Calculated properties

Compound	Space group	Theory	Result
La5Si4	P4_12_12	DFT-r2SCAN	volume of the unit cell 1021 Å³; number of formula units Z 4
BiSiBr5	P2_1/m	r²SCAN+D4	conventional cell volume (Z = 2) 518.0 Å³
Ag2ZnSiS2TeSe	Cm	r²SCAN+SOC	cell volume 378.7 Å³; number of atoms in the cell 16; volume per atom 23.67 Å³
Li5V2Mo3O10	P-1	r²SCAN+U+rVV10	unit cell volume 192.0 Å³; number of formula units Z 1